Simulation summary

Q: What does TM give for MnMoS4 (manganese tetrathiomolybdate) (P2/m, No. 10)?
A: The D(E) averaged from about 0.4 eV below to about 0.4 eV above EF is 0.586 states/eV per atom, the spin polarisation near the Fermi level is -1.14 % and the maximum local spin moment is 2.978 Bohr magnetons.

Task: estimate the r²SCAN+U result for NpZr2F11 (Ibam, No. 72).
Answer: nearest-neighbour Zr–F distance 2.03 Å and nearest-neighbour Np–F distance 2.40 Å

Task: estimate the r²SCAN with HSE06 band edges result for V(Ga) in InGaN2 (Pmc21, No. 26) (Δμ from equilibrium with the host's decomposition products).
Answer: formation energy for EF in the middle of the band gap 4.75 eV

Q: What does r²SCAN give for Zr2IrGa3 (Cm)?
A: The number of 4d electrons per zirconium atom in filled states is 3.0, the Zr 4d-band center vs. EF (occupied states) is -2.31 eV, the number of 5d electrons per iridium atom in filled states is 8.0, the Ir 5d-band center vs. EF (occupied states) is -3.02 eV, the number of 4s electrons per gallium atom in filled states is 1.0 and the Ga 4s-band center vs. EF (occupied states) is -7.27 eV.

Q: What does r²SCAN give for MoCu4 (I4/m, No. 87)?
A: The volumetric mass density is 9.351 g/cm3, the mean nearest-neighbour (NN) spacing is 2.490 Å, the a-axis length is 5.659 Å, the cell length c is 3.884 Å and the average Cu-site bond length (12 nearest neighbors) is 2.602 Å.

Q: What does r²SCAN+rVV10 give for C4H20B6N2O14 (P-1, No. 2)?
A: The E above hull is 44 meV per atom, the crystal binding energy relative to isolated atoms is 4.86 eV per atom and the volumetric mass density is 1.74 g/cm3.

Q: What does r²SCAN give for NaVTeO5 (P21/c, No. 14)?
A: The mean Bader atomic volume of sodium is 8.9 Å³, the mean Bader atomic volume of vanadium is 7.6 Å³, the mean Bader atomic volume of tellurium is 15.6 Å³ and the mean Bader atomic volume of oxygen is 15.7 Å³.

Q: What does r²SCAN give for Na2CdGeF8 (Cmmm, No. 65)?
A: The Vzz(Na) is 0.53 ×10²¹ V/m², the electric field gradient asymmetry η at the sodium nucleus is 0.65, the Na quadrupolar coupling constant CQ (absolute value) is 1.33 MHz, the frequency of the uppermost Na NQR line is 0.709 MHz, the Vzz(Cd) is -22.9 ×10²¹ V/m² and the electric field gradient asymmetry η at the cadmium nucleus is 0.59.

Task: estimate the r²SCAN+rVV10 with HSE06 band edges result for hexagonal CdS (10-10) covered by fcc Ag (100) (remark: this method failed a lab check: a barrier's change between two metals on one substrate).
Answer: electron Schottky barrier 0.481 eV and hole Schottky barrier 1.71 eV
In experiments on Ag on CdS, the Schottky barrier for electrons is 0.56 eV (300 K).

Task: estimate the r²SCAN result for HfPdCuAl (P-6m2).
Answer: absorptive part of the interband relative permittivity at 0.5 eV 43, absorptive part of the interband relative permittivity at 0.75 eV 44, absorptive part of the interband relative permittivity at 1 eV 29, absorptive part of the interband relative permittivity at 1.25 eV 18, absorptive part of the interband relative permittivity at 1.5 eV 14 and absorptive part of the interband relative permittivity at 2 eV 14

Q: What does r²SCAN give for Ti5VGa2 (P-4m2, No. 115)?
A: The Vzz(V) is 3.18 ×10²¹ V/m², the electric field gradient asymmetry η at the vanadium nucleus is 0.22, the V quadrupolar coupling constant CQ (absolute value) is 4.00 MHz, the frequency of the uppermost V NQR line is 0.854 MHz, the Vzz(Ga) is 0.79 ×10²¹ V/m² and the electric field gradient asymmetry η at the gallium nucleus is 0.02.

Task: estimate the r²SCAN result for Ti4FeRu5 (P4/mmm).
Answer: ωp 3.97 eV, Fermi velocity vF (rms) 5.97 ×10⁵ m/s, interconnect figure of merit ρλ 19.7 ×10⁻¹⁶ Ω m², ωp,min 2.68 eV, largest intraband plasma frequency 4.47 eV and ρλ along the most favorable axis 15.4 ×10⁻¹⁶ Ω m²